Calculated properties

## monoclinic Cs1 F5 Re1 (C2/m)
r²SCAN results
conventional cell volume: 246.5 Å³
number of formula units Z: 2

## orthorhombic Br1 Cl1 Ge1 (Pnma)
rVV10 results
conventional cell volume: 324.9 Å³
number of atoms in the cell: 12
volume per atom: 27.08 Å³

## cubic Ga1 Sc4 Tc1 (F-43m)
r²SCAN results
unit-cell volume (Z = 16): 1955 Å³

## monoclinic ZrMo2O8 (C2/c)
r²SCAN results
cell volume V: 575.1 Å³
number of formula units Z: 4
volume per atom: 13.07 Å³

## monoclinic Co2 Ga4 Ge1 Zn1 (Pm)
rev-vdW-DF2 results
conventional cell volume: 248.5 Å³
number of atoms in the cell: 16

## BeSi3As2 (I-4m2)
r²SCAN results
cell volume: 232.6 Å³
number of atoms in the cell: 12

## orthorhombic In1 Sb1 (Pmna)
HSE06 results
unit cell volume: 447.9 Å³
number of formula units Z: 8

## tetragonal Nd2 O5 Re1 (I4/m)
r²SCAN results
volume of the conventional unit cell (32 atoms): 460.5 Å³

## rhombohedral Ag1 Au1 (R-3m)
PET-OMAD-S (machine-learned potential) results
unit cell volume (hexagonal axes, Z = 3): 100.5 Å³

## Ruddlesden-Popper Ba4Zr3S10 (I4/mmm)
PBEsol results
unit cell volume: 869.2 Å³
number of formula units Z: 2
volume per atom: 25.57 Å³

## tetragonal Ir5 Ta1 W4 (P4/mmm)
PBEsol results
cell volume V (Z = 1): 148.9 Å³
volume per atom: 14.89 Å³

## tetragonal Bi1 In2 P1 (P-4m2)
LDA results
unit cell volume (Z = 1): 119.9 Å³

## trigonal Al2 B1 N6 Y3 (P3m1)
r²SCAN results
conventional cell volume (Z = 1): 163.4 Å³

## monoclinic BaCO3 (P21/m)
PBEsol results
conventional cell volume: 153.7 Å³
number of formula units Z: 2

## orthorhombic F15 Mn1 Na5 Zr2 (Cmcm)
r2SCAN+U results
cell volume (Z = 4): 1198 Å³
volume per atom: 13.02 Å³

## B1 ZnO
revTPSS results
cell volume V: 78.49 Å³
number of atoms in the cell: 8